Calculated properties

| Crystal | Symmetry | Theory | Remark | Largest atomic moment [μB] | Magnetisation [T] | Lead of parallel spins over the best other order [meV per magnetic atom] |
|---|---|---|---|---|---|---|
| Ni$_{2}$Li$_{3}$O$_{5}$ | C2, monoclinic | r²SCAN+U | the magnetic order is undecided | 1.64 | 0.14 | 0.0 |